First-principles data

At the G0W0 and the Wannier-Mott model, for the lowest exciton, which may be dark or indirect level, antifluorite Mg2Si (structure from r2SCAN relaxation) (remark: estimated for the indirect exciton, with the direct one at 2.67 eV, and with the binding by the Wannier–Mott model) shows a theoretical optical gap E_opt of 0.76 eV. In experiments on it, the band gap is 0.77 eV (cubic).